Computed values

r2SCAN run on (NH4)2Ge7O15 (No. 15) finished: mean Bader basin volume (N) = 15.3 Å³, mean Bader basin volume (H) = 2.6 Å³, mean Bader basin volume (Ge) = 7.5 Å³, mean Bader basin volume (O) = 15.9 Å³